Calculated properties

[r2SCAN meta-GGA] Ga₃AlN₄ (space group I4̄2m, tetragonal): total magnetic moment per formula unit = 0.00 μB
[r2SCAN meta-GGA] Th₃PaAl₄ (space group Pm, monoclinic) (remark: the magnetic order is undecided): magnetic moment = 0.00 μB/formula unit
[HSE06 hybrid DFT] MgRuPb₂O₆ (space group C2/m, monoclinic) (remark: another spin order may be lower): total spin moment = 2.0 μB/formula unit
[r2SCAN meta-GGA] Co₁₀As₃ (space group P6₃/mmc, hexagonal): net moment = 17.52 μB per formula unit
[r2SCAN+U+rVV10] NiFe₂Cl₆ (space group C2, monoclinic): magnetic moment = 0.00 μB per formula unit
[r2SCAN+U] Cs2Rb4Mn2O5 (space group P42/mnm): magnetic moment = 0.00 μB per formula unit
[r2SCAN meta-GGA] AlOsO₄ (space group I4₁md, tetragonal): magnetic moment = 0.00 μB/formula unit
[DFT (PBEsol)] Cr2Fe3Co2 (space group Cm) (remark: another spin order may be lower): magnetic moment = 7.32 μB/formula unit
[DFT (PBEsol)] Ni₁₅Al₄Ge (space group P4/mmm, tetragonal): net moment per formula unit = 2.79 μB
[r2SCAN meta-GGA] Na2ScInS4 (space group R-3m): net magnetic moment per formula unit = 0.00 μB
[r2SCAN+rVV10] Sc3PS2I2 (space group Immm): net moment = 0.00 μB per formula unit
[r2SCAN+rVV10] Fr2SnBi2 (space group Ibam): net magnetic moment = 0.00 μB per formula unit
[r2SCAN meta-GGA] YPd₇As₂ (space group I4/mmm, tetragonal): net magnetic moment = 0.00 μB/formula unit
[r2SCAN+rVV10] Li₂BiO₂I (space group Pmm2, orthorhombic): total magnetic moment per formula unit = 0.00 μB
[r2SCAN meta-GGA] NbV₂C₂Se₂ (space group P3̄m1, trigonal) (remark: the magnetic order is undecided): total spin moment = 0.79 μB per formula unit
[HISS] FeIr2Rh2 (space group Cm) (remark: not the ground state): magnetic moment per formula unit = 4.43 μB
[r2SCANh] gadolinium scandate (space group P6₃cm, hexagonal) (remark: the magnetic order is undecided): net moment = 2.33 μB per formula unit
[r2SCAN meta-GGA] Mn₂PtTe (space group Cmme, orthorhombic): total magnetic moment = 0.00 μB per formula unit
[r2SCAN meta-GGA] La₅Ag₂Bi (space group I4/mcm, tetragonal): magnetic moment = 0.44 μB per formula unit
[optB86b-vdW] YSBr (space group Pmmn): magnetic moment per formula unit = 0.00 μB
[r2SCAN meta-GGA] rock-salt TlBr (space group Fm-3m): net moment per formula unit = 0.00 μB
[optB88-vdW] Rb₂RuClBr₅ (space group I4mm, tetragonal) (remark: another spin order may be lower): magnetic moment = 2.00 μB/formula unit
[r2SCAN meta-GGA] Ba₂CrNbO₆ (space group R3̄m, rhombohedral): net magnetic moment per formula unit = 0.00 μB
[r2SCAN meta-GGA] NaPbFe₂O₆ (space group Pc, monoclinic): net moment per formula unit = 7.05 μB
[HSE06 hybrid DFT] InGa₇N₈ (space group P3m1, trigonal): net magnetic moment = 0.00 μB per formula unit
[r2SCAN+rVV10] Cu₂CrSnS₄ (space group I4̄2m, tetragonal): magnetic moment = 0.00 μB per formula unit
[r2SCAN+rVV10] LaNiO6I (space group P312) (remark: other calculations of this phase find no net moment): net moment per formula unit = 2.00 μB
[r2SCAN meta-GGA] PbTi₂O₅ (space group C2, monoclinic): magnetic moment = 0.00 μB per formula unit
[DFT (PBEsol)] ScFeAu₄ (space group P4/mmm, tetragonal) (remark: another spin order may be lower): total spin moment = 3.03 μB per formula unit
[r2SCAN meta-GGA] Fe₅Al₃ (space group P4/mbm, tetragonal): total spin moment = 0.00 μB per formula unit
[optB86b-vdW] Cs₂LiAlAs₂ (space group Cmce, orthorhombic): net magnetic moment = 0.00 μB per formula unit
[r2SCAN meta-GGA] Lu₁₅Co₁₆Ni₁₇ (space group F4̄3m, cubic): total spin moment = 22.37 μB/formula unit